Computed values

CuZnTeI (Pmm2) by r²SCAN with spin-orbit coupling → fraction of the CBM spin texture along a single axis (r2SCAN) 83 %, valley splitting at the valence band maximum (r2SCAN) 0.000 meV
TlSbSe2 (P1) by r²SCAN with spin-orbit coupling → fraction of the CBM spin texture along a single axis (r2SCAN) 61 %, CBM spin splitting (r2SCAN) 10 meV, spin splitting at the top of the valence band with the r2SCAN meta-GGA 84 meV, α$_R$ (CBM, r2SCAN) 0.19 eV Å, valley splitting at the valence band maximum (r2SCAN) 84 meV
Rb$_3$HfAsS$_2$ (Cm) by r²SCAN with spin-orbit coupling → fraction of the CBM spin texture along a single axis (r2SCAN) 88 %, valley splitting at the valence band maximum (r2SCAN) 0.000 meV
Ag2HgI4 (I-4) by r²SCAN with spin-orbit coupling → fraction of the CBM spin texture along a single axis (r2SCAN) 50 %, valley splitting at the valence band maximum (r2SCAN) 0.000 meV
KSnBiAs$_2$ (P3m1) by r²SCAN with spin-orbit coupling → fraction of the CBM spin texture along a single axis (r2SCAN) 50 %, CBM spin splitting (r2SCAN) 121 meV, spin splitting at the top of the valence band with the r2SCAN meta-GGA 70 meV, α$_R$ (CBM, r2SCAN) 1.81 eV Å, valley splitting at the valence band maximum (r2SCAN) 0.000 meV
HgCdGeTe$_4$ (I$\bar{4}$) by r²SCAN with spin-orbit coupling → fraction of the CBM spin texture along a single axis (r2SCAN) 50 %, overall uniaxial spin fraction at the conduction band minimum in r²SCAN 50 %, valley splitting at the valence band maximum (r2SCAN) 0.000 meV
IrAsS (Pmn2$_1$) by r²SCAN with spin-orbit coupling → fraction of the CBM spin texture along a single axis (r2SCAN) 100 %, CBM spin splitting (r2SCAN) 151 meV, spin splitting at the top of the valence band with the r2SCAN meta-GGA 28 meV, valley splitting at the valence band maximum (r2SCAN) 0.000 meV